Calculated properties

MoWO4 in P-1, (011) slab; DFT-r2SCAN; work function Φ: 4.51 eV